Simulation summary

compound & space group & functional & maximum zone-center phonon frequency without the nonanalytic correction [cm^-1] \\
\hline
rhombohedral HfSe$_2$ (hafnium(IV) selenide) & R$\bar{3}$m & r²SCAN+D4 & 222 \\